Simulation summary

| compound | space group | theory | result |
|---|---|---|---|
| tetragonal Pt₂CoNiAl₄ | P4mm | PET-OMat-S (machine-learned potential) | conventional cell volume (Z = 1) 106.1 Å³; volume per atom 13.26 Å³ |
| CoNiCu | P3m1 | SevenNet-0 (machine-learned potential) | unit-cell volume 33.84 Å³; number of formula units Z 1 |